Computed values

Crystal	Space group	Method	Result
Ba2LaPuO6	#225	r2SCAN	conventional cell volume (Z = 4) 713.2 Å³
Y2Te3	#70	r2SCAN	conventional cell volume (80 atoms) 2833 Å³; volume per atom 35.41 Å³
TiOCl	#59	optB86b-vdW	conventional cell volume (Z = 2) 96.78 Å³
TaW5	#164	SG4	conventional cell volume (Z = 1) 96.10 Å³; volume per atom 16.02 Å³